First-principles data

Compound & Symmetry & Case & Method & Remark & Result \\
\hline
As$_2$TeSe$_2$ & C2/m & conduction electrons & r2SCAN + SOC & The undoped crystal's own electrons and holes change the coefficient by 10 μV/K or more up to 10¹⁹ per cm³ at 900 K, and the second set's often at heavier doping and lower temperature too. Those values hang on the gap, and on giving electrons and holes the same relaxation time. r2SCAN usually makes a gap too narrow. HSE06 gives these bands a gap of 0.91 eV & peak τ-scaled power factor σS²/τ at room temperature 8.6 ×10¹⁰ W/(m K² s); peak τ-scaled power factor σS²/τ at 600 K 27 ×10¹⁰ W/(m K² s); peak τ-scaled power factor σS²/τ at 900 K 49 ×10¹⁰ W/(m K² s) \\
BiAsSe3 & P21/m & electrons & HSE06 + SOC & - & maximum power factor divided by relaxation time at room temperature with a Seebeck coefficient magnitude of at least 100 μV/K 3.6 ×10¹⁰ W/(m K² s) \\